hexagonal Bi4Hf3CsSb (P6/mmm, no. 191) | r2SCAN | unit-cell volume: 303.1 Å³ | number of formula units Z: 1
triclinic Zr8ZnY7N16 (P-1, no. 2) | r2SCAN | cell volume V: 415.0 Å³ | number of formula units Z: 1
Ba12V4O19 (C2) | r2SCAN | unit cell volume (70 atoms): 1256 Å³
rhombohedral SnIn3Ge2Sb3 (R3, no. 146) | vdW-DF3-opt1 | unit-cell volume (hexagonal axes, Z = 3): 719.6 Å³ | volume per atom: 26.65 Å³